DFT results

DFT-r2SCAN run on monoclinic BaScCo3 (C2/m) finished: unit cell volume (60 atoms) = 1472 Å³, volume per atom = 24.53 Å³
PET-OMat-S (machine-learned potential) run on cubic AuSrH3 (Pm-3m) finished: conventional cell volume (Z = 1) = 62.35 Å³, volume per atom = 12.47 Å³